formula  space group  method  result
scandium cobalt silicide Sc2Co2Si  Immm  DFT-r2SCAN  mean Bader charge (Sc) 1.51 e; mean Bader charge (Co) -1.12 e; mean Bader charge (Si) -0.80 e
strontium bismuth copper oxide Sr2BiCu3O6  P4/mmm  DFT-HSE06  calculated least direct gap 2.58 eV; calculated band gap with spin-orbit coupling 2.26 eV
LaAu2Sb  Pmmn  DFT-r2SCAN  elastic constant (C11) 125 GPa; elastic constant (C12) 72.1 GPa; elastic constant (C13) 74.3 GPa; elastic constant (C22) 84.8 GPa; elastic constant (C23) 73.4 GPa; elastic constant (C33) 67.3 GPa
barium indium telluride BaIn2Te4  I422  DFT-HSE06  calculated band gap 1.52 eV